Crystal; Symmetry; Theory; Result
tetragonal Al5MnY; P4/mmm, #123; r2SCAN meta-GGA; "interband imaginary permittivity ε″ at 0.5 eV 46; interband imaginary permittivity ε″ at 0.75 eV 53; interband imaginary permittivity ε″ at 1 eV 39; interband imaginary permittivity ε″ at 1.25 eV 32; interband imaginary permittivity ε″ at 1.5 eV 29; interband imaginary permittivity ε″ at 2 eV 22"
tetragonal CuAg3Cl4; I-42m, #121; HSE06 hybrid DFT; theoretical E_gap 1.93 eV